α-BeSO4: calculated and measured properties

Heat capacity at 300 K
- calculated, DFT (PBEsol): 86.52 J/(K mol BeSO4)
- calculated, PET-OMAD-S (machine-learned potential): 86.4 J/(K mol BeSO4)
- lab: 85.7 J/(mol K) (heat capacity, tetragonal, single crystal, 298 K)